barium zinc fluoride BaZn₃F₉ (P6/mmm) | DFT (r2SCAN) | magnetic polarization J: 0.042 T | spin polarization at the Fermi level: -7 %